Compound & Space group & System & Theory & Result \\
\hline
Na3MoO3F3 & R3 & - & r²SCAN & minimum Mo–O interatomic distance 1.75 Å; minimum Mo–F interatomic distance 2.12 Å; minimum Na–F interatomic distance 2.25 Å \\
Sr2YAu2 & P4/mbm & - & r²SCAN & minimum Y–Au interatomic distance 3.10 Å; minimum Sr–Au interatomic distance 3.23 Å \\
La2Mn3FeGe4 & P-4m2 & - & r²SCAN & volume 19.4 Å³/atom \\
C$_{26}$H$_{26}$S$_2$ & P$\bar{1}$, no. 2 & - & LDA & calculated E$_g$^dir 2.274 eV \\
MoAs$_2$S & C2/m, no. 12 & - & r²SCAN & shear modulus 42.1 GPa; Young modulus 105 GPa; Poisson's ratio 0.25; volumetric mass density 5.73 g/cm³; B 67.1 GPa; A^U 0.53 \\
B3 BeSe & - & vacant beryllium site & HSE06 & ε(-1/-2) − E$_v$ 1.40 eV; E$_c$ − ε(-1/-2) 2.09 eV \\
CaYRh & I4mm, no. 107 & - & r2SCAN+rVV10 & EFG tensor eigenvalue V$_{zz}$ for Ca -1.39 ×10²¹ V/m²; electric field gradient asymmetry η at the calcium nucleus 0.00; Ca NQCC (absolute value) 1.38 MHz; position of the highest-frequency peak in the calcium NQR spectrum 0.295 MHz; electric field gradient asymmetry η at the rhodium nucleus 0.00 \\
Ce4ThO9 & I-4 & - & r2SCAN+U & magnetisation μ$_{0M}$ 0.11 T; spin polarisation at the Fermi level 100 % \\